Computed values

Crystal; Space group; Method; Result
Al₂CS; R-3m, #166; PET-OMAD-S (machine-learned potential); "volume of the unit cell (hexagonal axes) 144.1 Å³; number of formula units Z 3"
ScMoCr4; F-43m; DFT (LDA); "volume of the unit cell (Z = 4) 311.8 Å³; volume per atom 12.99 Å³"
KAsSe2; Cc; MS2; "volume of the unit cell (Z = 8) 1028 Å³; volume per atom 32.12 Å³"
NiSc₆Te₂; P-62m, #189; SevenNet-l3i5 (machine-learned potential); volume of the unit cell (Z = 1) 196.4 Å³
GeSn; Pmma; PET-OMAD-S (machine-learned potential); "volume of the unit cell 114.2 Å³; number of atoms in the cell 4; volume per atom 28.56 Å³"
lithium gallium oxide (LiGaO₂); I-42d, #122; DFT-PBEsol; "volume of the unit cell 172.2 Å³; number of formula units Z 4"
SrCaZnTe3; Cmcm; PET-OMAD-S (machine-learned potential); volume of the unit cell (24 atoms) 730.7 Å³
BePbS₂; P3m1, #156; DFT-PBEsol; "volume of the unit cell 87.75 Å³; number of formula units Z 1; volume per atom 21.94 Å³"
cobalt sulphate (CoSO₄); I-4, #82; r²SCAN+U; volume of the unit cell (Z = 2) 184.0 Å³
Ta2O3(TeO3)2; P21/c; r²SCAN+rVV10; volume of the unit cell (52 atoms) 755.6 Å³
SnGeO₄; Cmmm, #65; LAK; "volume of the unit cell 130.6 Å³; number of formula units Z 2"
PbAu; P6₃/mmc, #194; DFT-HSE06; volume of the unit cell (4 atoms) 101.7 Å³
Na3HoSi2O7; P63/m; DFT-r2SCAN; "volume of the unit cell (78 atoms) 1047 Å³; volume per atom 13.42 Å³"
Cu₄Pt₃Pd; Im-3m, #229; r²SCAN+SOC; "volume of the unit cell (16 atoms) 213.2 Å³; volume per atom 13.32 Å³"
CrNb₄B₆; Cmmm, #65; PET-OMat-S (machine-learned potential); "volume of the unit cell 232.1 Å³; number of atoms in the cell 22"
RhTbAs; Pnma, #62; DFT-r2SCAN; "volume of the unit cell (12 atoms) 221.5 Å³; volume per atom 18.46 Å³"